DFT results

According to r2SCAN+rVV10, RbK₂P (space group Fm3̄m) has a heat of formation of -0.3 eV per atom.
According to DFT (r2SCAN), HfAuGa (space group F4̄3m) has a heat of formation of -0.6 eV per atom.
At the r2SCAN+rVV10 level, BaB2Se4 (space group I4/m) shows a heat of formation of -0.8 eV per atom.
According to r2SCAN+rVV10, Zn2(OH)4·5H2O (space group C2) has a heat of formation of -1.1 eV per atom.
According to DFT (r2SCAN), TbCd₂ (space group P6/mmm) has a heat of formation of -0.4 eV per atom.
At the DFT (LDA) level, Cu3Au-type NbIr₃ shows a heat of formation of -0.6 eV per atom.
At the DFT (r2SCAN) level, NbWO₄ (space group Cmmm) (remark: doubtful: it includes the strain energy of another functional's geometry) shows a heat of formation of -2.4 eV per atom.
According to DFT (r2SCAN), Li₂SrSn₂Te₄ (space group R3̄m) has a heat of formation of -0.9 eV per atom.
At the r2SCAN+rVV10 level, KICl2 (space group P4/mmm) shows a heat of formation of -1.2 eV per atom.
According to DFT (r2SCAN), Ta₆CN₂ (space group P312) has a heat of formation of -0.9 eV per atom.
According to r2SCAN+U+rVV10, LiMnVCl₆ (space group P312) has a heat of formation of -1.7 eV per atom.
According to DFT (r2SCAN), Li5Si (space group P6/mmm) has a heat of formation of -0.2 eV per atom.
According to DFT-PBE, rhombohedral Al₄C₃ (remark: doubtful: it includes the strain energy of another functional's geometry) has a heat of formation of -0.1 eV per atom. Measurements on it find a formation enthalpy of -50 kcal/mol, or -0.31 eV/atom.
At the DFT-PBE level, ZrTiGe2 (space group R-3m) shows a heat of formation of -0.6 eV per atom.
At the vdW-DF3-opt2 level, rock-salt SnTe (space group Fm3̄m) shows a heat of formation of -0.3 eV per atom. In experiments on it, the formation enthalpy is -61.2 kJ/mol (NaCl structure (B1), 298 K).
At the DFT (r2SCAN) level, ThTiSiO₆ (space group Cm) shows a heat of formation of -3.4 eV per atom.